Calculated properties

MnNb2TiP2 (Pmn2_1, orthorhombic) | MACE-MPA-0 (machine-learned potential) | volume of the unit cell (Z = 2) 169.4 Å³
C12H9CdCl2N3 (P-1, triclinic) | r2SCAN+rVV10 | volume of the unit cell (54 atoms) 585.9 Å³ | volume per atom 10.85 Å³
TiCrCAs (R3m, rhombohedral) | SevenNet-l3i5 (machine-learned potential) | volume of the unit cell (hexagonal axes, Z = 3) 146.9 Å³
HgSnSeTe (Pmm2, orthorhombic) | PET-OMat-S (machine-learned potential) | volume of the unit cell (Z = 1) 121.0 Å³
Cu3KF9 (Amm2, orthorhombic) | r2SCAN | volume of the unit cell (26 atoms) 345.5 Å³ | volume per atom 13.29 Å³
Hf2GeSn (P3m1, trigonal) | PBE | volume of the unit cell 95.81 Å³ | number of atoms in the cell 4
IrPdGe2 (P21) | LDA | volume of the unit cell (8 atoms) 117.5 Å³
Zn3STe2 (Cc, monoclinic) | PET-OMAD-S (machine-learned potential) | volume of the unit cell 593.3 Å³ | number of formula units Z 4 | volume per atom 24.72 Å³
Mo2BaO4 (P-1, triclinic) | r2SCAN+U | volume of the unit cell 217.7 Å³ | number of atoms in the cell 14
SnHf2GeSi4O16 (P-4m2, tetragonal) | SevenNet-l3i5 (machine-learned potential) | volume of the unit cell 257.0 Å³ | number of formula units Z 1 | volume per atom 10.71 Å³
Pd5Se8 (F-43m, cubic) | r2SCAN | volume of the unit cell 1154 Å³ | number of formula units Z 4 | volume per atom 22.20 Å³
TlRbO (R3m, rhombohedral) | LDA | volume of the unit cell (hexagonal axes, Z = 3) 204.9 Å³